Simulation summary

With r²SCAN, we obtain for P on the shared Ge/Si sublattice at the interface of C49-TiSi₂(010) with Si₀.₅Ge₀.₅(001) (incorporated dose: 0.81x10^14 at/cm2) (remark: an idealized interface; this method failed its lab check) a change in the conduction-band Schottky barrier with dopant segregation (doped − undoped) of 0.05 eV.
Calculations on hexagonal Y₄C₂SeS in P6̄m2 with r²SCAN yield an abs(C_Q) for S of 2.24 MHz and a highest NQR transition frequency for S of 1.12 MHz.
Calculations on Zr2Ni6Zn in C2/m with r²SCAN yield a Zr 4d contribution to N(E_F) in states per eV per Zr atom of 0.70, a Ni 3d contribution to N(E_F) in states per eV per Ni atom of 0.51 and a Zn 3d contribution to N(E_F) in states per eV per Zn atom of 0.018.
Calculations on tetragonal Ta₃Ni₄ in I4/mmm with r²SCAN yield a shear modulus of 90.2 GPa, a Young's modulus of 240 GPa, a Poisson coefficient of 0.33, a mass density of 13.5 g/cm³, a bulk modulus of elasticity of 231 GPa and a universal anisotropy index A^U of 0.63.
With r²SCAN, we obtain for tetragonal Cu₂ZnHfS₄ in I4̄2m a highest longitudinal-optic (LO) polar mode frequency of 377 1/cm.
Calculations on Cu2Ag7 in P-31m (at 12 GPa) with HSE03 yield a theoretical electronic band gap of 0.00 eV.
Calculations on Ba3SiSe5 in I4/mcm with GGA-PBEsol yield a minimum optical phonon frequency ω_min at the Γ point (imaginary modes negative) of 39.45 1/cm, an average high-frequency dielectric constant of 6.462, a zero-frequency electronic refractive index (directional average) of 2.542 and a Δn (n_e − n_o) of 0.050.
With r2SCAN+U+rVV10, we obtain for tetragonal Cs₂CuMnBr₆ in P4/nmm an effective mass of electrons of 0.84 m_e.